Simulation summary

With r²SCAN, we obtain for zinc-blende ZnTe a cell volume (8 atoms) of 229.0 Å³.
Calculations on tetragonal La1 Pb2 Pd1 Zn1 [I-4m2] with OFR2 yield a unit cell volume of 241.2 Å³, a number of formula units Z of 2 and a volume per atom of 24.12 Å³.
Calculations on tetragonal Be1 Ga2 Se4 [I-4] with rev-vdW-DF2 yield a unit cell volume (Z = 2) of 313.5 Å³ and a volume per atom of 22.39 Å³.
With PET-OMat-S (machine-learned potential), we obtain for AgCuSnBi [P3m1] a unit-cell volume of 92.66 Å³, a number of atoms in the cell of 4 and a volume per atom of 23.16 Å³.
With r²SCAN, we obtain for cubic Cr4 Mn1 S8 Zn1 [F-43m] a unit cell volume of 1014 Å³ and a number of atoms in the cell of 56.
Calculations on monoclinic Hf1 S4 Sn1 [Pc] with GGA-PBE yield a unit-cell volume of 250.4 Å³, a number of formula units Z of 2 and a volume per atom of 20.87 Å³.
With PET-MAD-S 1.6 (machine-learned potential), we obtain for orthorhombic Ag2 Au1 Cu5 In6 Sn2 [Fmm2] a volume of the conventional unit cell of 1218 Å³ and a number of formula units Z of 4.
With r²SCAN, we obtain for orthorhombic ordered Hf0.25Zr0.75Se2 [Amm2] a conventional cell volume of 576.4 Å³ and a number of atoms in the cell of 24.
Calculations on tetragonal Co1 P1 Rh1 [P4/nmm] with DFT-LDA yield a unit cell volume of 68.52 Å³ and a number of atoms in the cell of 6.
Calculations on orthorhombic Co1 La1 O4 Sr1 [Cmcm] with PET-OMat-S (machine-learned potential) yield a unit cell volume (28 atoms) of 364.1 Å³ and a volume per atom of 13.00 Å³.
Calculations on Cs2Tl2IBr3 [R-3m] with r²SCAN+rVV10 yield a cell volume V (hexagonal axes, 24 atoms) of 1026 Å³.
Calculations on tetragonal C2 N3 Zr5 [I4/mmm] with GGA-PBEsol yield a volume of the unit cell (20 atoms) of 244.0 Å³.